r²SCAN run on NaY(SO4)2 in P21/m, monoclinic finished: energy above the convex hull = 0.0 meV per atom, cohesive energy = 5.06 eV atom⁻¹, ρ = 3.32 g/cm^3 [experiment: density = 3.311 g/cm³ (monoclinic, X-ray density, powder XRD)]
r²SCAN+rVV10 run on LaY3Se6 in P21/m, monoclinic finished: energy above the convex hull = 0.0 meV per atom, cohesive energy = 5.60 eV atom⁻¹, ρ = 5.42 g/cm^3